TaSi₂ deposited on ZnS (001) / DFT-r2SCAN / interface energy per unit area: 1.41 J m-2
yttrium rhodium antimonide Y₆RhSb₂ (P6̄2m, No. 189) / r2SCAN+rVV10 / electronic DOS at the Fermi energy: 0.48 per eV per atom